HSE06 gives NbRu2Fe in I4/mmm a conventional cell volume (Z = 2) of 115.9 Å³. r2SCAN predicts that Ga7SiCN7 in R3m has a unit cell volume (hexagonal axes, Z = 3) of 540.5 Å³. r2SCAN gives orthorhombic ErP5O14 a unit cell volume (80 atoms) of 984.8 Å³ and a volume per atom of 12.31 Å³. r2SCAN gives AuAgCu2In2 in P3m1 a cell volume of 101.4 Å³, a number of formula units Z of 1 and a volume per atom of 16.91 Å³.